Computed values

tetragonal yttrium copper manganese germanide (YCuMnGe$_{2}$) (I-4m2, #119)
functional: DFT-HSE06
elastic constant C$_{13}$: 59.62 GPa
elastic constant C$_{33}$: 154.5 GPa
elastic constant C$_{44}$: 53.97 GPa
largest single-site spin moment (m$_{max}$): 4.072 μB
ν$_{H}$: 0.255
longitudinal wave velocity of the polycrystalline aggregate: 4.915 km s⁻¹

rhombohedral Ca-Rh-Li compound Ca$_{2}$Rh$_{3}$Li (R-3m, #166)
functional: DFT-HSE06
elastic constant C$_{13}$: 39.57 GPa
elastic constant C$_{33}$: 119.6 GPa
elastic constant C$_{44}$: 22.27 GPa
largest single-site spin moment (m$_{max}$): 0.644 μB
ν$_{H}$: 0.316
longitudinal wave velocity of the polycrystalline aggregate: 4.725 km s⁻¹

tetragonal lanthanum palladium manganese germanide (LaPdMnGe$_{2}$) (I-4m2, #119)
functional: DFT-HSE06
elastic constant C$_{13}$: 67.93 GPa
elastic constant C$_{33}$: 150.4 GPa
elastic constant C$_{44}$: 66.59 GPa
largest single-site spin moment (m$_{max}$): 4.299 μB
ν$_{H}$: 0.255
longitudinal wave velocity of the polycrystalline aggregate: 4.795 km s⁻¹

hexagonal Pt-Pd compound PtPd (P-6m2, #187)
functional: DFT-PBEsol
elastic constant C$_{13}$: 170.6 GPa
elastic constant C$_{33}$: 351.0 GPa
elastic constant C$_{44}$: 32.45 GPa
ν$_{H}$: 0.389
longitudinal wave velocity of the polycrystalline aggregate: 4.382 km s⁻¹
S-wave velocity of the polycrystalline material: 1.871 km s⁻¹

VZrS3Te (P3m1)
functional: HSE06+D3(BJ)
elastic constant C$_{13}$: 12.68 GPa
elastic constant C$_{33}$: 53.37 GPa
elastic constant C$_{44}$: 16.33 GPa
largest single-site spin moment (m$_{max}$): 1.746 μB
ν$_{H}$: 0.247

tetragonal Nb-Rh-Ni compound NbRhNi$_{2}$ (P4/mmm, #123)
functional: DFT-PBEsol
elastic constant C$_{13}$: 179.9 GPa
elastic constant C$_{33}$: 357.5 GPa
elastic constant C$_{44}$: 149.1 GPa
ν$_{H}$: 0.290
longitudinal wave velocity of the polycrystalline aggregate: 6.334 km s⁻¹
S-wave velocity of the polycrystalline material: 3.445 km s⁻¹

Fe6GaAl (P4/mmm)
functional: DFT-PBEsol
elastic constant C$_{13}$: 172.1 GPa
elastic constant C$_{33}$: 206.5 GPa
elastic constant C$_{44}$: 139.1 GPa
largest single-site spin moment (m$_{max}$): 2.331 μB
ν$_{H}$: 0.347

Mg3Co2Ga (P4/mmm)
functional: DFT-PBEsol
elastic constant C$_{13}$: 65.23 GPa
elastic constant C$_{33}$: 74.71 GPa
elastic constant C$_{44}$: 72.44 GPa
largest single-site spin moment (m$_{max}$): 0.529 μB
ν$_{H}$: 0.290
longitudinal wave velocity of the polycrystalline aggregate: 4.995 km s⁻¹

Al5As4Sb (I-4)
functional: DFT-PBEsol
elastic constant C$_{13}$: 51.22 GPa
elastic constant C$_{33}$: 101.3 GPa
elastic constant C$_{44}$: 47.72 GPa
ν$_{H}$: 0.270
empirically predicted hardness H$_{V}$: 5.556 GPa
longitudinal wave velocity of the polycrystalline aggregate: 5.520 km s⁻¹

tetragonal Nb-Zn compound NbZn (P4/mmm, #123)
functional: DFT-HSE06
elastic constant C$_{13}$: 112.9 GPa
elastic constant C$_{33}$: 202.5 GPa
elastic constant C$_{44}$: 131.2 GPa
ν$_{H}$: 0.284
longitudinal wave velocity of the polycrystalline aggregate: 5.543 km s⁻¹
S-wave velocity of the polycrystalline material: 3.042 km s⁻¹

ScSeH (P-6m2)
functional: DFT (LDA)
elastic constant C$_{13}$: 49.37 GPa
elastic constant C$_{33}$: 232.4 GPa
elastic constant C$_{44}$: 94.39 GPa
ν$_{H}$: 0.181
longitudinal wave velocity of the polycrystalline aggregate: 6.537 km s⁻¹
S-wave velocity of the polycrystalline material: 4.080 km s⁻¹

tetragonal Nb-Rh-Co compound NbRhCo$_{2}$ (P4/mmm, #123)
functional: DFT (LDA)
elastic constant C$_{13}$: 203.2 GPa
elastic constant C$_{33}$: 430.6 GPa
elastic constant C$_{44}$: 197.0 GPa
ν$_{H}$: 0.269
longitudinal wave velocity of the polycrystalline aggregate: 6.800 km s⁻¹
S-wave velocity of the polycrystalline material: 3.822 km s⁻¹

Mg2AuIn (P4/mmm)
functional: DFT-PBEsol
elastic constant C$_{13}$: 64.65 GPa
elastic constant C$_{33}$: 74.50 GPa
elastic constant C$_{44}$: 32.20 GPa
Drude plasma energy ħω_p averaged over directions: 8.786 eV
basal-plane Drude plasma energy ħω_p: 8.575 eV
free-carrier plasma energy in the c direction: 9.195 eV

tetragonal Sr-Pt-Au compound Sr$_{2}$PtAu (P4/mmm, #123)
functional: DFT-PBEsol
elastic constant C$_{13}$: 37.66 GPa
elastic constant C$_{33}$: 79.33 GPa
elastic constant C$_{44}$: 24.96 GPa
Drude plasma energy ħω_p averaged over directions: 5.017 eV
basal-plane Drude plasma energy ħω_p: 5.050 eV
free-carrier plasma energy in the c direction: 4.950 eV

trigonal zirconium oxide (Zr$_{2}$O) (P-3m1, #164)
functional: vdW-DF-cx
elastic constant C$_{13}$: 117.4 GPa
elastic constant C$_{33}$: 293.1 GPa
elastic constant C$_{44}$: 92.02 GPa
ν$_{H}$: 0.277
longitudinal wave velocity of the polycrystalline aggregate: 6.518 km s⁻¹
S-wave velocity of the polycrystalline material: 3.622 km s⁻¹

tetragonal Nb-Mo-Pt compound Nb$_{2}$MoPt (P4/mmm, #123)
functional: DFT-PBEsol
elastic constant C$_{13}$: 189.6 GPa
elastic constant C$_{33}$: 319.6 GPa
elastic constant C$_{44}$: 71.67 GPa
Drude plasma energy ħω_p averaged over directions: 5.434 eV
basal-plane Drude plasma energy ħω_p: 5.196 eV
free-carrier plasma energy in the c direction: 5.880 eV